DFT-r2SCAN predicts that tetragonal SrOs2P2 [#139] has an interband ε2 (0.5 eV) of 8.3, an interband ε2 (0.75 eV) of 15, an interband ε2 (1 eV) of 16, an interband ε2 (1.25 eV) of 13, an interband ε2 (1.5 eV) of 14 and an interband ε2 (2 eV) of 10.